DFT results

| compound | symmetry | functional | remark | result |
|---|---|---|---|---|
| SnHg2GeAs4 | I-4 | DFT (r2SCAN) | only rough, in a semimetal | median-to-maximum ratio of the plasma frequencies along the three principal axes 0.82 |
| Ba5C24F8 | P3 | DFT (r2SCAN) | - | median-to-maximum ratio of the plasma frequencies along the three principal axes 1; solar absorption efficiency of a flat surface 72 %; negative of the ratio of the real to the imaginary part of the permittivity at 555 nm 0.00; 555 nm reflectivity 10 %; 555 nm reflectivity contrast between light polarizations 8 points |
| TiHfSc4N6 | C2/m | DFT (r2SCAN) | - | median-to-maximum ratio of the plasma frequencies along the three principal axes 0.99; solar absorption efficiency of a flat surface 51 %; T_vis (daylight, 200 nm thick film) 12 %; negative of the ratio of the real to the imaginary part of the permittivity at 555 nm 0.00; 555 nm reflectivity 8 %; 555 nm reflectivity contrast between light polarizations 1 points |
| In2Hg3 | I-43d | DFT (r2SCAN) | - | median-to-maximum ratio of the plasma frequencies along the three principal axes 1; solar absorption efficiency of a flat surface 21 %; T_vis (daylight, 10 nm thick film) 20 %; negative of the ratio of the real to the imaginary part of the permittivity at 633 nm 1.09; 633 nm reflectivity 77 %; 633 nm reflectivity contrast between light polarizations 0 points |